DFT results

r²SCAN+rVV10 predicts that C8H8Cl2CoN4 (space group No. 98) has a vibrational entropy S_vib at T = 50 K of 32 J/(mol K), a vibrational entropy S_vib at T = 100 K of 92 J/(mol K), a vibrational entropy S_vib at T = 200 K of 196 J/(mol K), a vibrational entropy S_vib at T = 298 K of 281 J/(mol K), a vibrational entropy S_vib at T = 600 K of 494 J/(mol K) and a vibrational entropy S_vib at T = 1000 K of 708 J/(mol K).

r2SCAN meta-GGA predicts that CdSiAsP (space group Cc) has a vibrational entropy S_vib at T = 50 K of 15.6 J/(mol K), a vibrational entropy S_vib at T = 100 K of 41.2 J/(mol K), a vibrational entropy S_vib at T = 200 K of 86.0 J/(mol K), a vibrational entropy S_vib at T = 298 K of 118.8 J/(mol K), a vibrational entropy S_vib at T = 600 K of 184.0 J/(mol K) and a vibrational entropy S_vib at T = 1000 K of 234.0 J/(mol K).

r2SCAN meta-GGA predicts that Ca6S8Zr (space group No. 225) has a vibrational entropy S_vib at T = 50 K of 24 J/(mol K), a vibrational entropy S_vib at T = 100 K of 110 J/(mol K), a vibrational entropy S_vib at T = 200 K of 288 J/(mol K), a vibrational entropy S_vib at T = 298 K of 420 J/(mol K), a vibrational entropy S_vib at T = 600 K of 669 J/(mol K) and a vibrational entropy S_vib at T = 1000 K of 858 J/(mol K).

r2SCAN meta-GGA gives GeOZr3 (space group No. 63) a vibrational entropy S_vib at T = 50 K of 7.5 J/(mol K), a vibrational entropy S_vib at T = 100 K of 36.0 J/(mol K), a vibrational entropy S_vib at T = 200 K of 93.5 J/(mol K), a vibrational entropy S_vib at T = 298 K of 136.5 J/(mol K), a vibrational entropy S_vib at T = 600 K of 219.0 J/(mol K) and a vibrational entropy S_vib at T = 1000 K of 281.5 J/(mol K).

r²SCAN+rVV10 predicts that Ba2P2Zn (space group No. 72) has a vibrational entropy S_vib at T = 50 K of 27.5 J/(mol K), a vibrational entropy S_vib at T = 100 K of 74.0 J/(mol K), a vibrational entropy S_vib at T = 200 K of 144.5 J/(mol K), a vibrational entropy S_vib at T = 298 K of 190.5 J/(mol K), a vibrational entropy S_vib at T = 600 K of 275.5 J/(mol K) and a vibrational entropy S_vib at T = 1000 K of 338.5 J/(mol K).

r2SCAN meta-GGA gives Zn2Ti3O8 (space group P4332) a vibrational entropy S_vib at T = 50 K of 10 J/(mol K), a vibrational entropy S_vib at T = 100 K of 49 J/(mol K), a vibrational entropy S_vib at T = 200 K of 143 J/(mol K), a vibrational entropy S_vib at T = 298 K of 229 J/(mol K), a vibrational entropy S_vib at T = 600 K of 421 J/(mol K) and a vibrational entropy S_vib at T = 1000 K of 578 J/(mol K).

r2SCAN meta-GGA predicts that Ca2PtGaO6 (space group P21/c) has a vibrational entropy S_vib at T = 50 K of 8 J/(mol K), a vibrational entropy S_vib at T = 100 K of 41 J/(mol K), a vibrational entropy S_vib at T = 200 K of 123 J/(mol K), a vibrational entropy S_vib at T = 298 K of 194 J/(mol K), a vibrational entropy S_vib at T = 600 K of 346 J/(mol K) and a vibrational entropy S_vib at T = 1000 K of 468 J/(mol K).

r2SCAN meta-GGA gives stranskiite (As2CuO8Zn2) a vibrational entropy S_vib at T = 50 K of 18 J/(mol K), a vibrational entropy S_vib at T = 100 K of 69 J/(mol K), a vibrational entropy S_vib at T = 200 K of 173 J/(mol K), a vibrational entropy S_vib at T = 298 K of 259 J/(mol K), a vibrational entropy S_vib at T = 600 K of 448 J/(mol K) and a vibrational entropy S_vib at T = 1000 K of 604 J/(mol K).

r²SCAN+rVV10 gives C8H8CoN4O2S2 (space group P21/c) a vibrational entropy S_vib at T = 50 K of 35 J/(mol K), a vibrational entropy S_vib at T = 100 K of 105 J/(mol K), a vibrational entropy S_vib at T = 200 K of 230 J/(mol K), a vibrational entropy S_vib at T = 298 K of 335 J/(mol K), a vibrational entropy S_vib at T = 600 K of 585 J/(mol K) and a vibrational entropy S_vib at T = 1000 K of 825 J/(mol K).

r²SCAN+U gives Sr4CoTaO8 (space group Cmmm) a vibrational entropy S_vib at T = 50 K of 20 J/(mol K), a vibrational entropy S_vib at T = 100 K of 80 J/(mol K), a vibrational entropy S_vib at T = 200 K of 207 J/(mol K), a vibrational entropy S_vib at T = 298 K of 311 J/(mol K), a vibrational entropy S_vib at T = 600 K of 526 J/(mol K) and a vibrational entropy S_vib at T = 1000 K of 699 J/(mol K).

r2SCAN meta-GGA predicts that Ga4Nb5 (space group No. 193) has a vibrational entropy S_vib at T = 50 K of 20.7 J/(mol K), a vibrational entropy S_vib at T = 100 K of 82.8 J/(mol K), a vibrational entropy S_vib at T = 200 K of 198.0 J/(mol K), a vibrational entropy S_vib at T = 298 K of 278.1 J/(mol K), a vibrational entropy S_vib at T = 600 K of 429.3 J/(mol K) and a vibrational entropy S_vib at T = 1000 K of 542.7 J/(mol K).

r²SCAN+rVV10 gives Ag2HgS3SeSn (space group No. 8) a vibrational entropy S_vib at T = 50 K of 85.6 J/(mol K), a vibrational entropy S_vib at T = 100 K of 160.8 J/(mol K), a vibrational entropy S_vib at T = 200 K of 269.6 J/(mol K), a vibrational entropy S_vib at T = 298 K of 342.4 J/(mol K), a vibrational entropy S_vib at T = 600 K of 476.8 J/(mol K) and a vibrational entropy S_vib at T = 1000 K of 577.6 J/(mol K).

r2SCAN meta-GGA predicts that C3HfZr2 (space group No. 164) has a vibrational entropy S_vib at T = 50 K of 4.2 J/(mol K), a vibrational entropy S_vib at T = 100 K of 22.2 J/(mol K), a vibrational entropy S_vib at T = 200 K of 67.2 J/(mol K), a vibrational entropy S_vib at T = 298 K of 107.4 J/(mol K), a vibrational entropy S_vib at T = 600 K of 196.8 J/(mol K) and a vibrational entropy S_vib at T = 1000 K of 269.4 J/(mol K).

r2SCAN meta-GGA gives MgInF5 (space group C2/c) a vibrational entropy S_vib at T = 50 K of 12.6 J/(mol K), a vibrational entropy S_vib at T = 100 K of 46.2 J/(mol K), a vibrational entropy S_vib at T = 200 K of 113.4 J/(mol K), a vibrational entropy S_vib at T = 298 K of 167.3 J/(mol K), a vibrational entropy S_vib at T = 600 K of 277.2 J/(mol K) and a vibrational entropy S_vib at T = 1000 K of 363.3 J/(mol K).

r²SCAN+U predicts that CoO6Pt2 (space group No. 162) has a vibrational entropy S_vib at T = 50 K of 9.0 J/(mol K), a vibrational entropy S_vib at T = 100 K of 36.9 J/(mol K), a vibrational entropy S_vib at T = 200 K of 99.9 J/(mol K), a vibrational entropy S_vib at T = 298 K of 158.4 J/(mol K), a vibrational entropy S_vib at T = 600 K of 290.7 J/(mol K) and a vibrational entropy S_vib at T = 1000 K of 399.6 J/(mol K).

r2SCAN meta-GGA predicts that BiIrMg2O8 (space group No. 65) has a vibrational entropy S_vib at T = 50 K of 14 J/(mol K), a vibrational entropy S_vib at T = 100 K of 50 J/(mol K), a vibrational entropy S_vib at T = 200 K of 137 J/(mol K), a vibrational entropy S_vib at T = 298 K of 216 J/(mol K), a vibrational entropy S_vib at T = 600 K of 392 J/(mol K) and a vibrational entropy S_vib at T = 1000 K of 538 J/(mol K).

r²SCAN+U gives Tutton's salt Rb2Ni(SO4)2·6H2O a vibrational entropy S_vib at T = 50 K of 62 J/(mol K), a vibrational entropy S_vib at T = 100 K of 167 J/(mol K), a vibrational entropy S_vib at T = 200 K of 347 J/(mol K), a vibrational entropy S_vib at T = 298 K of 496 J/(mol K), a vibrational entropy S_vib at T = 600 K of 834 J/(mol K) and a vibrational entropy S_vib at T = 1000 K of 1141 J/(mol K).

r2SCAN meta-GGA predicts that N4Sc3Zr (space group No. 65) has a vibrational entropy S_vib at T = 50 K of 2.4 J/(mol K), a vibrational entropy S_vib at T = 100 K of 16.8 J/(mol K), a vibrational entropy S_vib at T = 200 K of 70.4 J/(mol K), a vibrational entropy S_vib at T = 298 K of 123.2 J/(mol K), a vibrational entropy S_vib at T = 600 K of 242.4 J/(mol K) and a vibrational entropy S_vib at T = 1000 K of 340.0 J/(mol K).

r2SCAN meta-GGA predicts that NaSr3Be3(BO3)3F4 (space group R3m) has a vibrational entropy S_vib at T = 50 K of 32 J/(mol K), a vibrational entropy S_vib at T = 100 K of 110 J/(mol K), a vibrational entropy S_vib at T = 200 K of 271 J/(mol K), a vibrational entropy S_vib at T = 298 K of 407 J/(mol K), a vibrational entropy S_vib at T = 600 K of 715 J/(mol K) and a vibrational entropy S_vib at T = 1000 K of 980 J/(mol K).

r²SCAN+rVV10 predicts that LaAu3(CN)6·3H2O (space group P63/mcm) has a vibrational entropy S_vib at T = 50 K of 85 J/(mol K), a vibrational entropy S_vib at T = 100 K of 198 J/(mol K), a vibrational entropy S_vib at T = 200 K of 395 J/(mol K), a vibrational entropy S_vib at T = 298 K of 550 J/(mol K), a vibrational entropy S_vib at T = 600 K of 870 J/(mol K) and a vibrational entropy S_vib at T = 1000 K of 1132 J/(mol K).

r2SCAN meta-GGA gives O7P2Pd (space group No. 14) a vibrational entropy S_vib at T = 50 K of 7 J/(mol K), a vibrational entropy S_vib at T = 100 K of 31 J/(mol K), a vibrational entropy S_vib at T = 200 K of 89 J/(mol K), a vibrational entropy S_vib at T = 298 K of 143 J/(mol K), a vibrational entropy S_vib at T = 600 K of 273 J/(mol K) and a vibrational entropy S_vib at T = 1000 K of 388 J/(mol K).

r2SCAN meta-GGA gives hexagonal Laves phase zirconium dialuminide (ZrAl2) a vibrational entropy S_vib at T = 50 K of 2.4 J/(mol K), a vibrational entropy S_vib at T = 100 K of 15.9 J/(mol K), a vibrational entropy S_vib at T = 200 K of 48.0 J/(mol K), a vibrational entropy S_vib at T = 298 K of 72.9 J/(mol K), a vibrational entropy S_vib at T = 600 K of 121.8 J/(mol K) and a vibrational entropy S_vib at T = 1000 K of 159.3 J/(mol K).

r²SCAN+rVV10 gives SrCa2SnSe4 (space group P2/m) a vibrational entropy S_vib at T = 50 K of 43.2 J/(mol K), a vibrational entropy S_vib at T = 100 K of 124.8 J/(mol K), a vibrational entropy S_vib at T = 200 K of 242.4 J/(mol K), a vibrational entropy S_vib at T = 298 K of 318.4 J/(mol K), a vibrational entropy S_vib at T = 600 K of 455.2 J/(mol K) and a vibrational entropy S_vib at T = 1000 K of 556.0 J/(mol K).

r2SCAN meta-GGA predicts that CuS8Sc5 (space group No. 216) has a vibrational entropy S_vib at T = 50 K of 28 J/(mol K), a vibrational entropy S_vib at T = 100 K of 105 J/(mol K), a vibrational entropy S_vib at T = 200 K of 265 J/(mol K), a vibrational entropy S_vib at T = 298 K of 384 J/(mol K), a vibrational entropy S_vib at T = 600 K of 613 J/(mol K) and a vibrational entropy S_vib at T = 1000 K of 790 J/(mol K).